Formula & Symmetry & Theory & Remark & Total magnetic moment [μB per formula unit] \\
\hline
GaInTeSe & P63mc & r2SCAN+rVV10 & - & 0.00 \\
VS2 & P63mc & DFT-LDA & - & 0.03 \\
brookite TiO2 & Pbca & r2SCAN+U & - & 0.00 \\
olivine FeLiPO4 & - & HSE06 hybrid DFT & in its own antiferromagnetic order & 0.00 \\
CaNbO4 & P21/c & HSEsol & - & 0.00 \\
Sn16Be15IrAs32 & P1 & r2SCAN meta-GGA & - & 0.00 \\
Sc5C & R-3m & r2SCAN+rVV10 & the magnetic order is undecided & 2.34 \\
GeSbI2 & P3m1 & r2SCAN+rVV10 & - & 0.00 \\